Calculated properties

HfIrNbTa [F-43m] was studied in DFT-LDA, where its conventional cell volume equals 264.0 Å³ and its number of formula units Z equals 4. Within PET-MAD-S 1.6 (machine-learned potential), BeZn2Te3 [P3m1] is found to have a volume of the conventional unit cell (Z = 1) of 159.5 Å³. KPrBi6 [Fm-3m] was studied in r2SCAN meta-GGA, where its unit cell volume (Z = 4) equals 1006 Å³ and its volume per atom equals 31.44 Å³. SSeTa [P-6m2] was studied in optB88-vdW, where its cell volume V equals 128.4 Å³ and its number of formula units Z equals 2. CuPd5ReTi [Immm] was studied in DFT (PBEsol), where its unit cell volume equals 226.3 Å³, its number of atoms in the cell equals 16 and its volume per atom equals 14.14 Å³. Within DFT (PBEsol), AsBa2PY2 [Imma] is found to have a unit cell volume (24 atoms) of 817.1 Å³. HfSi3O8 [P3m1] was studied in r2SCAN meta-GGA, where its cell volume V (12 atoms) equals 235.3 Å³. InSc6Ti [P-6m2] was studied in DFT (PBE), where its unit cell volume equals 184.5 Å³, its number of formula units Z equals 1 and its volume per atom equals 23.06 Å³. Pt2Si2TiZr [P-4m2] was studied in r2SCAN meta-GGA, where its unit-cell volume equals 107.6 Å³ and its number of formula units Z equals 1. CsNaO [P4/nmm] was studied in SevenNet-l3i5+D3(BJ) (machine-learned potential), where its volume of the unit cell (Z = 2) equals 128.2 Å³. CoGeNi2 [P4/mmm] was studied in DFT (PBEsol), where its conventional cell volume (Z = 1) equals 43.62 Å³. CuInS5Zn3 [P1] was studied in r2SCAN meta-GGA, where its unit cell volume equals 404.4 Å³, its number of formula units Z equals 2 and its volume per atom equals 20.22 Å³. Within PET-OMat-S (machine-learned potential), In2Ga2AlN5 [R3m] is found to have a cell volume V (hexagonal axes) of 396.3 Å³ and a number of formula units Z of 3. PbRh [P6/mmm] was studied in revPBE+D3, where its cell volume V (Z = 3) equals 123.5 Å³. Ba2LaGaS5 [Pnma] was studied in r2SCAN meta-GGA, where its volume of the conventional unit cell equals 981.4 Å³ and its number of atoms in the cell equals 36. Within DFT (PBEsol), Pb4Te3Se [Pm-3m] is found to have a conventional cell volume of 256.1 Å³, a number of formula units Z of 1 and a volume per atom of 32.01 Å³. Within r2SCAN meta-GGA, SrMg4O5 [Pmmn] is found to have a unit-cell volume (40 atoms) of 480.0 Å³. Within DFT (PBEsol), Ni3Zn [I4/mmm] is found to have a volume of the conventional unit cell (Z = 4) of 174.4 Å³ and a volume per atom of 10.90 Å³. La2Sc2SiSn [I4mm] was studied in DFT (PBEsol), where its unit cell volume (12 atoms) equals 315.5 Å³. CoFe3Ni4 [P4/mmm] was studied in SevenNet-l3i5 (machine-learned potential), where its volume of the conventional unit cell (8 atoms) equals 90.10 Å³. KC2S2 [I4/mmm] was studied in r²SCAN+D3(BJ), where its unit cell volume (Z = 4) equals 471.5 Å³ and its volume per atom equals 23.58 Å³. Bi3SSe2Te3Tl3 [Cm] was studied in sX-LDA, where its cell volume V (24 atoms) equals 737.1 Å³. PbSiSn2 [P3m1] was studied in DFT (PBEsol), where its volume of the conventional unit cell equals 255.3 Å³, its number of formula units Z equals 2 and its volume per atom equals 31.91 Å³. Within DFT (PBEsol), CHfNTa [R3m] is found to have a cell volume V (hexagonal axes, 12 atoms) of 134.7 Å³ and a volume per atom of 11.22 Å³. Within DFT (PBEsol), cubic LaFeO3 [Pm-3m] (remark: doubtful) is found to have a volume of the unit cell of 55.15 Å³ and a number of formula units Z of 1. Within DFT-LDA, CdTe2Zn [R3m] is found to have a unit cell volume (hexagonal axes) of 364.4 Å³ and a number of formula units Z of 3. Within r²SCAN+rVV10, AuGaTe2 [P-4m2] is found to have a cell volume V (Z = 1) of 118.8 Å³ and a volume per atom of 29.69 Å³. Within r2SCAN meta-GGA, O3P2 [Fdd2] is found to have a cell volume of 693.2 Å³ and a number of atoms in the cell of 40. SrLaCuO4 [Cmmm] was studied in DFT (PBEsol), where its conventional cell volume (28 atoms) equals 362.2 Å³. CaO2Sr [P-3m1] was studied in MACE-MPA-0 (machine-learned potential), where its unit cell volume equals 127.3 Å³, its number of atoms in the cell equals 8 and its volume per atom equals 15.92 Å³. Within r2SCAN meta-GGA, AsCu3KPRb2 [R3m] is found to have a unit cell volume (hexagonal axes) of 623.4 Å³ and a number of formula units Z of 3. Within PBE+U, CaNi4O6 [Cmcm] is found to have a cell volume of 447.5 Å³, a number of formula units Z of 4 and a volume per atom of 10.17 Å³.